Calculations on NiPdAs [P-62m] with r²SCAN (remark: metallic, and in good metals electrons carry most of the heat) yield an electron thermal conductivity k_e at 300 K (WF law) of 19 W/m-K, a ratio of bulk modulus to shear modulus of 6.29, a longitudinal sound velocity v_L of 4.56 km/s, a transverse speed of sound of 1.65 km/s, an average sound speed v_avg of 1.88 km/s, a Debye temp. of 233 K and a κ_min of 0.76 W/m-K. Calculations on rhombohedral Ca₂Rh₃Zn intermetallic [R3̄m, rhombohedral] with r²SCAN (remark: metallic, and in good metals electrons carry most of the heat) yield an electron thermal conductivity k_e at 300 K (WF law) of 16 W/m-K, a ratio of bulk modulus to shear modulus of 2.65, a longitudinal sound velocity v_L of 4.93 km/s, a transverse speed of sound of 2.47 km/s, an average sound speed v_avg of 2.77 km/s, a Debye temp. of 317 K and a κ_min of 0.81 W/m-K. With r²SCAN, we obtain for Hf2TiN2 [C2/m] (remark: metallic, and in good metals electrons carry most of the heat) an electron thermal conductivity k_e at 300 K (WF law) of 20 W/m-K, a ratio of bulk modulus to shear modulus of 1.65, a longitudinal sound velocity v_L of 5.98 km/s, a transverse speed of sound of 3.46 km/s, an average sound speed v_avg of 3.85 km/s, a Debye temp. of 487 K and a κ_min of 1.3 W/m-K. With r²SCAN, we obtain for dhcp Co (remark: metallic, and in good metals electrons carry most of the heat) a κ_e at 300 K (Wiedemann–Franz, PBEsol) of 280 W/m-K, a ratio of bulk modulus to shear modulus of 2.11, a longitudinal sound velocity v_L of 6.30 km/s, a transverse speed of sound of 3.40 km/s, an average sound speed v_avg of 3.79 km/s, a Debye temp. of 513 K and a κ_min of 1.5 W/m-K. Experiment gives Co (hcp, P63/mmc) a longitudinal speed of sound of 5798 m/s, or 5.798 km/s (polycrystal) and a transverse speed of sound of 3037 m/s (polycrystal). Experiment gives Co (hex, P63/mmc) a Debye temperature of 385 K. Calculations on Pu2C3-type Th₂C₃ with r²SCAN (remark: metallic, and in good metals electrons carry most of the heat) yield an electron thermal conductivity k_e at 300 K (WF law) of 5.7 W/m-K, a ratio of bulk modulus to shear modulus of 1.74, a longitudinal sound velocity v_L of 5.02 km/s, a transverse speed of sound of 2.86 km/s, an average sound speed v_avg of 3.18 km/s, a Debye temp. of 378 K and a κ_min of 0.95 W/m-K. With r²SCAN, we obtain for orthorhombic Ta₂PdPt intermetallic [Cmmm, orthorhombic] (remark: metallic, and in good metals electrons carry most of the heat) an electron thermal conductivity k_e at 300 K (WF law) of 54 W/m-K, a ratio of bulk modulus to shear modulus of 2.40, a longitudinal sound velocity v_L of 4.72 km/s, a transverse speed of sound of 2.44 km/s, an average sound speed v_avg of 2.74 km/s, a Debye temp. of 323 K and a κ_min of 0.84 W/m-K. Calculations on monoclinic lanthanum ruthenium silicide (LaRuSi₂) [P2₁/m, monoclinic] with r²SCAN (remark: metallic, and in good metals electrons carry most of the heat) yield an electron thermal conductivity k_e at 300 K (WF law) of 17 W/m-K, a ratio of bulk modulus to shear modulus of 2.03, a longitudinal sound velocity v_L of 5.68 km/s, a transverse speed of sound of 3.09 km/s, an average sound speed v_avg of 3.45 km/s, a Debye temp. of 384 K and a κ_min of 0.92 W/m-K. Calculations on rhombohedral Sr₂ZnAl intermetallic [R3m, rhombohedral] with r²SCAN+rVV10 (remark: metallic, and in good metals electrons carry most of the heat) yield a r²SCAN Wiedemann-Franz electronic thermal conductivity κ_el at 300 K of 19 W/m-K, a ratio of bulk modulus to shear modulus of 1.77, a longitudinal sound velocity v_L of 3.46 km/s, a transverse speed of sound of 1.97 km/s, an average sound speed v_avg of 2.19 km/s, a Debye temp. of 199 K and a κ_min of 0.38 W/m-K. Calculations on hexagonal Cu₆AgIn intermetallic [P6̄m2, hexagonal] with r²SCAN (remark: metallic, and in good metals electrons carry most of the heat) yield an electron thermal conductivity k_e at 300 K (WF law) of 170 W/m-K, a ratio of bulk modulus to shear modulus of 3.58, a longitudinal sound velocity v_L of 4.41 km/s, a transverse speed of sound of 1.99 km/s, an average sound speed v_avg of 2.24 km/s, a Debye temp. of 281 K and a κ_min of 0.83 W/m-K. Calculations on Sc3MgCu2 [P4/mmm] with r²SCAN (remark: metallic, and in good metals electrons carry most of the heat) yield an electron thermal conductivity k_e at 300 K (WF law) of 19 W/m-K, a ratio of bulk modulus to shear modulus of 1.73, a longitudinal sound velocity v_L of 5.50 km/s, a transverse speed of sound of 3.14 km/s, an average sound speed v_avg of 3.49 km/s, a Debye temp. of 389 K and a κ_min of 0.92 W/m-K. With r²SCAN, we obtain for BaRhIrP2 [I-4m2] (remark: metallic, and in good metals electrons carry most of the heat) an electron thermal conductivity k_e at 300 K (WF law) of 21 W/m-K, a ratio of bulk modulus to shear modulus of 1.86, a longitudinal sound velocity v_L of 4.65 km/s, a transverse speed of sound of 2.60 km/s, an average sound speed v_avg of 2.90 km/s, a Debye temp. of 318 K and a κ_min of 0.75 W/m-K. With r²SCAN, we obtain for Ba12PtAu6 [R-3] (remark: metallic, and in good metals electrons carry most of the heat) an electron thermal conductivity k_e at 300 K (WF law) of 4.0 W/m-K, a ratio of bulk modulus to shear modulus of 2.75, a longitudinal sound velocity v_L of 2.24 km/s, a transverse speed of sound of 1.11 km/s, an average sound speed v_avg of 1.25 km/s, a Debye temp. of 105 K and a κ_min of 0.20 W/m-K. With r²SCAN+rVV10, we obtain for tetragonal hafnium telluride (Hf₃Te₂) [I4/mmm, tetragonal] (300 K) (remark: metallic, and in good metals electrons carry most of the heat; the lattice part leaves out scattering by electrons, so may be too high) a r²SCAN Wiedemann-Franz electronic thermal conductivity κ_el at 300 K of 12 W/m-K, a κ_ph ∥ a of 12 W/m-K, a b-direction phonon thermal conductivity k_ph of 12 W/m-K and a κ_L,c of 1.3 W/m-K. With r²SCAN, we obtain for tetragonal scandium platinum silicide (ScPt₅Si) [P4/mmm, tetragonal] (remark: metallic, and in good metals electrons carry most of the heat) an electron thermal conductivity k_e at 300 K (WF law) of 76 W/m-K, a ratio of bulk modulus to shear modulus of 2.41, a longitudinal sound velocity v_L of 4.66 km/s, a transverse speed of sound of 2.41 km/s, an average sound speed v_avg of 2.70 km/s, a Debye temp. of 321 K and a κ_min of 0.84 W/m-K. With r²SCAN, we obtain for tetragonal yttrium palladium oxide (YPd₂O₄) [I4₁/a, tetragonal] (remark: metallic, and in good metals electrons carry most of the heat) an electron thermal conductivity k_e at 300 K (WF law) of 22 W/m-K, a ratio of bulk modulus to shear modulus of 2.62, a longitudinal sound velocity v_L of 6.00 km/s, a transverse speed of sound of 3.02 km/s, an average sound speed v_avg of 3.38 km/s, a Debye temp. of 442 K and a κ_min of 1.3 W/m-K.